## Ti3CoS6 [R-3]
DFT (PBEsol) results
conventional cell volume (hexagonal axes, 30 atoms): 467.5 Å³

## Ni2Hf2Ta3O13 [Pm]
DFT (PBE) results
conventional cell volume: 279.8 Å³
number of atoms in the cell: 20

## P4O6 [P21/m]
r2SCAN+rVV10 results
conventional cell volume: 326.0 Å³
number of formula units Z: 2

## MnPd6Pt [Fm-3m]
r2SCAN meta-GGA results
conventional cell volume: 478.1 Å³
number of atoms in the cell: 32
volume per atom: 14.94 Å³